With WC, we obtain for rhombohedral Bi (R3̄m, rhombohedral) a volume of the unit cell (hexagonal axes) of 208.1 Å³, a number of atoms in the cell of 6 and a volume per atom of 34.69 Å³. With rSCAN, we obtain for Cs₂FBr (P4/mbm, tetragonal) a volume of the unit cell of 284.8 Å³ and a number of formula units Z of 2. With r2SCAN meta-GGA, we obtain for NaBeVO₄ (sodium beryllium vanadium oxide) (I4̄, tetragonal) a volume of the unit cell (14 atoms) of 179.2 Å³. With MACE-MPA-0 (machine-learned potential), we obtain for Zn₂SSe (I4̄2d, tetragonal) a volume of the unit cell of 350.8 Å³, a number of formula units Z of 4 and a volume per atom of 21.92 Å³. Calculations on ZnNiAl₄O₈ (zinc nickel aluminum oxide) (F4̄3m, cubic) with r2SCAN meta-GGA yield a volume of the unit cell (Z = 4) of 527.5 Å³ and a volume per atom of 9.420 Å³. With r2SCAN meta-GGA, we obtain for Co₆BGa₂ (P6̄2m, hexagonal) (remark: doubtful) a volume of the unit cell (Z = 1) of 97.88 Å³ and a volume per atom of 10.88 Å³. Calculations on K₂TaBiO₆ (potassium tantalum bismuth oxide) (P4/mmm, tetragonal) with MACE-MPA-0 (machine-learned potential) yield a volume of the unit cell of 142.9 Å³ and a number of atoms in the cell of 10. Calculations on AgZn2InTe4 (I-4) with r2SCAN meta-GGA yield a volume of the unit cell of 498.2 Å³, a number of atoms in the cell of 16 and a volume per atom of 31.14 Å³. Calculations on the Co-Ni compound CoNi₂ (P3̄m1, trigonal) with DFT (PBEsol) yield a volume of the unit cell (3 atoms) of 31.35 Å³. With rSCAN, we obtain for ordered Hf₀.₇₅Ti₀.₂₅RhAs (P4̄3m, cubic) a volume of the unit cell (12 atoms) of 215.1 Å³ and a volume per atom of 17.93 Å³. Calculations on W2Ru5Ni (Amm2) with r2SCAN+rVV10 yield a volume of the unit cell (16 atoms) of 217.2 Å³. Calculations on Cd2HgSeTe2 (Cm) with Stillinger-Weber (force field) yield a volume of the unit cell of 380.8 Å³ and a number of atoms in the cell of 12. With DFT-LDA, we obtain for D022 NbAl₃ a volume of the unit cell of 122.4 Å³ and a number of formula units Z of 2. Calculations on Cs₂PbZn₂S₄ (cesium lead zinc sulfide) (C2/m, monoclinic) with HSE06 hybrid DFT yield a volume of the unit cell (18 atoms) of 507.7 Å³. With r2SCAN meta-GGA, we obtain for HfZrCN (P4/mmm) a volume of the unit cell (Z = 1) of 49.21 Å³ and a volume per atom of 12.30 Å³. With MACE-MPA-0 (machine-learned potential), we obtain for the Mg-Cd compound Mg₃Cd₅ (P3m1, trigonal) a volume of the unit cell of 180.3 Å³ and a number of formula units Z of 1.